Simulation summary

formula; symmetry; theory; result
AuIn2S; R-3m; DFT (r2SCAN); "R(450 nm) 55 %; R(550 nm) 59 %; R(633 nm) 63 %; R(650 nm) 64 %"
Pt5IrSe12; #12; r2SCAN+rVV10; "shortest Ir–Se distance 2.49 Å; shortest Pt–Se distance 2.51 Å"
LaY2Sn; Cmcm; DFT (r2SCAN); "stiffness coefficient c11 65.1 GPa; stiffness coefficient c12 33.8 GPa; stiffness coefficient c13 37.6 GPa; stiffness coefficient c22 99.4 GPa; stiffness coefficient c23 33.6 GPa; stiffness coefficient c33 70.0 GPa"
AgTeSe3; #12; r2SCAN+rVV10; N(EF) including spin-orbit coupling 0.06 per eV per atom